At the r2SCAN with HSE06 band edges level, the Al2O3/crystalline PtRh interface, interfacial oxygen 7 nm⁻² (remark: a learned potential made the glass; doubtful) shows a p-type SBH of 1.828 eV.
At the r2SCAN with HSE06 band edges level, largely disordered Tl on amorphous Al2O3 with 4.5 O/nm² between them (remark: a learned potential made the glass; doubtful) shows a p-type SBH of 3.542 eV.
According to r2SCAN with hybrid band edges, a 4H-SiC channel with a Si0.7Er0.3O1.85 dielectric (remark: a learned potential made the glass; 4f levels left out) has a barrier height for holes going from 4H-SiC to Si0.7Er0.3O1.85 of 2.549 eV.
At the r2SCAN with HSE06 band edges level, a Nb3Os/InGaAs2(110) Schottky junction (remark: this method failed its lab check) shows a p-type SBH of 0.55 eV.
At the r2SCAN with dielectric-dependent hybrid r2SCAN band edges level, a Si(100) channel with a Si3N2O3 dielectric (remark: this method missed its lab check) shows a barrier height for holes going from Si to Si3N2O3 of 3.87 eV and a CBM of Si3N2O3 above the VBM of Si of 3.80 eV.
At the r2SCAN with HSE06 band edges level, the Al2O3/CaTl interface (remark: a learned potential made the glass; doubtful) shows a p-type SBH of 4.99 eV.
According to r2SCAN with HSE06 band edges, a Lu5Si3/ZnO(000-1) Schottky junction (remark: this method failed its lab check) has a p-type SBH of 2.71 eV.
According to r2SCAN with HSE06 band edges, crystalline Ti3ZrC4 on amorphous Al2O3 with 4.5 O/nm² between them (remark: a learned potential made the glass; doubtful) has a p-type SBH of 4.523 eV.
At the r2SCAN+rVV10 with HSE06 band edges level, monolayer PbI2 on PtTe2 (remark: this method failed a lab check: a barrier's change between two contacts, against spectra) shows a p-type SBH of 2.438 eV.
According to r2SCAN with HSE06 band edges, the Al2O3/crystalline Hf3Zr interface, interfacial oxygen 7 nm⁻² (remark: a learned potential made the glass; doubtful) has a p-type SBH of 4.833 eV.
According to r2SCAN with hybrid band edges, a 4H-SiC channel with a Ta0.7Si0.3O1.71N0.43 dielectric (remark: a learned potential made the glass) has a barrier height for holes going from 4H-SiC to Ta0.7Si0.3O1.71N0.43 of 1.577 eV.
According to r2SCAN with HSE06 band edges, the HfO2/Mg3Ta interface (remark: a learned potential made the glass; doubtful) has a p-type SBH of 4.61 eV.
According to r2SCAN with HSE06 band edges, the Al2O3/crystalline Mo3HfN4 interface, interfacial oxygen 2 nm⁻² (remark: a learned potential made the glass; doubtful) has a p-type SBH of 3.891 eV.